First-principles data

When holes in zirconium palladium germanide (ZrPdGe) [Pnma] is calculated with HSE06 + SOC, the Seebeck coefficient α for a doping density of 1e+18/cm³ at 300 K is -16 uV/K, the Seebeck coefficient α for a doping density of 1e+19/cm³ at 300 K is -14 uV/K, the Seebeck coefficient α for a doping density of 1e+20/cm³ at 300 K is 4 uV/K and the Seebeck coefficient α for a doping density of 1e+21/cm³ at 300 K is 40 uV/K.
When holes in Pb2TmSbO6 [R-3] is calculated with r2SCAN + SOC, the Seebeck coefficient α for a doping density of 1e+18/cm³ at 300 K is 635 uV/K, the Seebeck coefficient α for a doping density of 1e+19/cm³ at 300 K is 438 uV/K, the Seebeck coefficient α for a doping density of 1e+20/cm³ at 300 K is 245 uV/K and the Seebeck coefficient α for a doping density of 1e+21/cm³ at 300 K is 90 uV/K.